DFT results

DFT (r2SCAN) predicts that YbPdSn2 [Cmcm, no. 63] has a cell volume V (Z = 4) of 362.9 Å³.

r2SCAN+rVV10 predicts that KCuTiBr6 [C2, no. 5] has a cell volume V (Z = 2) of 546.3 Å³ and a volume per atom of 30.35 Å³.

DFT (r2SCAN) gives CuGa35N36 [P3m1, no. 156] a cell volume V of 818.6 Å³ and a number of atoms in the cell of 72.

PET-MAD-S 1.6 (machine-learned potential) predicts that BaAgZnAl2 [Imm2] has a cell volume V (10 atoms) of 231.8 Å³.

DFT (r2SCAN) gives TlSbSe2 [P2_1/m, no. 11] a cell volume V of 233.4 Å³ and a number of formula units Z of 2.

DFT (r2SCAN) gives Mg2Ni21B6 [Fm-3m, no. 225] a cell volume V of 1132 Å³ and a number of atoms in the cell of 116.

r2SCAN-L predicts that LiYPtSi [F-43m] has a cell volume V of 268.1 Å³ and a number of formula units Z of 4.

r2SCAN+SOC predicts that PdAl3 [P21/m] has a cell volume V (Z = 2) of 122.8 Å³.

DFT (r2SCAN) predicts that MoFe3Al6Si2 [C222, no. 21] has a cell volume V of 312.5 Å³ and a number of formula units Z of 2.

r2SCAN+rVV10 gives SnGe2O3 [P2_1/m, no. 11] a cell volume V of 183.8 Å³, a number of atoms in the cell of 12 and a volume per atom of 15.32 Å³.

DFT-PBE gives monoclinic aluminum niobate [C2/m, no. 12] a cell volume V of 289.2 Å³ and a number of formula units Z of 4.

r2SCANh gives Na3In2RhS6 [C2/m, no. 12] a cell volume V (24 atoms) of 474.2 Å³.

r2SCAN+SOC predicts that CaPb3Ge2O8 [C2, no. 5] has a cell volume V of 428.1 Å³ and a number of formula units Z of 2.

r2SCAN+rVV10 gives Cu2VS2 [P63/mmc] a cell volume V of 139.4 Å³ and a number of formula units Z of 2.

DFT (r2SCAN) gives Pb2SeTe [R-3m] a cell volume V (hexagonal axes) of 385.0 Å³ and a number of formula units Z of 3.

DFT-PBEsol gives NiGa2 [Fm-3m, no. 225] a cell volume V of 176.9 Å³ and a number of atoms in the cell of 12.